Calculated properties

rVV10 gives monoclinic ordered HgBr1.5I0.5 (space group Cm) a unit cell volume (12 atoms) of 405.2 Å³ and a volume per atom of 33.77 Å³.

PBEsol gives Al3Ag (space group P4/mmm) a unit-cell volume (4 atoms) of 65.02 Å³ and a volume per atom of 16.25 Å³.

r2SCAN+rVV10 predicts that cubic Ru2NbIn (space group Fm-3m) has a cell volume of 252.6 Å³, a number of atoms in the cell of 16 and a volume per atom of 15.79 Å³.

r2SCANh gives YAP (YAlO3) a unit cell volume of 202.2 Å³, a number of atoms in the cell of 20 and a volume per atom of 10.11 Å³.

PET-OMAD-S (machine-learned potential) predicts that tetragonal LaNi2Ge2 (space group I4/mmm) has a unit-cell volume (Z = 2) of 168.9 Å³.

r2SCAN predicts that monoclinic Ti8TaBi2 (space group C2/m) has a unit cell volume (22 atoms) of 408.1 Å³ and a volume per atom of 18.55 Å³.

HSE12s gives tetragonal ZrCoSi (space group P4/nmm) a conventional cell volume (6 atoms) of 88.22 Å³.

SevenNet-0 (machine-learned potential) predicts that MoCrSi2 (space group P21) has a cell volume V (Z = 2) of 107.7 Å³.

r2SCAN+U predicts that rhombohedral CuMoO2 (space group R-3m) has a unit-cell volume (hexagonal axes) of 157.0 Å³ and a number of atoms in the cell of 12.

PBEsol+D3(BJ) predicts that Se (space group R-3m) has a unit cell volume (hexagonal axes, 6 atoms) of 139.8 Å³.

r2SCAN gives orthorhombic HfGaAl (space group Imma) a unit cell volume (12 atoms) of 200.7 Å³.

HSE06 gives monoclinic CsLiSe (space group P2_1/m) a unit cell volume (Z = 2) of 235.6 Å³ and a volume per atom of 39.27 Å³.

PBEsol predicts that Zn2SSe (space group Pmn21) has a volume of the conventional unit cell (8 atoms) of 166.1 Å³.

r2SCAN predicts that NbW2 (space group Fmmm) has a cell volume of 197.2 Å³ and a number of atoms in the cell of 12.

HSE06 predicts that tetragonal AgCuAl2Se4 (space group I-42m) has a conventional cell volume (16 atoms) of 372.3 Å³.

PBEsol gives trigonal Ba3CaPb2O8 (space group P-3m1) a cell volume V of 254.4 Å³ and a number of formula units Z of 1.